Calculations on La4O4Se3 (Amm2) with r²SCAN+rVV10, harmonic yield a highest r2SCAN phonon frequency of 528 1/cm, a r2SCAN phonon entropy S_ph(298 K) of 332 J/(mol K), a most negative vibrational frequency with the r2SCAN meta-GGA (0 if all frequencies are real) of 0 1/cm and a harmonic volumetric heat capacity at 298 K (dispersion-corrected r2SCAN) of 1.772 MJ/(m³·K). With r²SCAN+rVV10, harmonic, we obtain for Ba3PCl3 (Pm-3m, #221) a highest r2SCAN phonon frequency of 245 1/cm, a r2SCAN phonon entropy S_ph(298 K) of 305.9 J/(mol K), a most negative vibrational frequency with the r2SCAN meta-GGA (0 if all frequencies are real) of 0 1/cm, a single-axis r.m.s. atomic displacement √⟨u²⟩ of Ba at T = 0 K (r2SCAN meta-GGA) of 0.0418 Å, a Ba phonon band center from r2SCAN of 85 1/cm and an average force constant of the Ba atoms from the r2SCAN meta-GGA of 69 N/m.